DFT results

When tetragonal RbClF (space group No. 139) is calculated with HSE06, the mean electron effective mass is 1.55 electron masses. When Zr2Ir2BiSb (space group Pm) is calculated with r²SCAN, the formation energy is -0.95 eV per atom. When (C4H6O2N2)(C4H4O4) (space group P-1) is calculated with HSE06, the calculated least direct gap is 4.09 eV and the calculated band gap with spin-orbit coupling is 3.96 eV. We ran r2SCAN with HSE06 band edges on K on Ba's site in Ba2TiSnO6 (space group Fm-3m) (in the growth that favours it most) (remark: further charges may be stable) and found that its formation energy with Fermi level in mid gap is -0.11 eV. We ran r2SCAN+SOC on n-type carriers in trigonal BaSr₂Te₃ (space group No. 164) and found that its Seebeck coefficient at 600 K (doping 1e+18 per cm³) is -576 μV/K, its Seebeck coefficient at 600 K (doping 1e+19 per cm³) is -379 μV/K, its Seebeck coefficient at 600 K (doping 1e+20 per cm³) is -191 μV/K and its Seebeck coefficient at 600 K (doping 1e+21 per cm³) is -54 μV/K. When rhombohedral Ca₄Se₃S (space group No. 160) is calculated with r2SCAN+rVV10, the bulk modulus is 38 GPa. We ran r²SCAN on monoclinic Na₂S₄O₆·2H₂O (space group No. 5) and found that its shear modulus is 10 GPa and its Young's modulus is 25 GPa. When monoclinic Ti₄PSe₅ (space group No. 12) is calculated with r²SCAN, the bulk modulus is 69 GPa.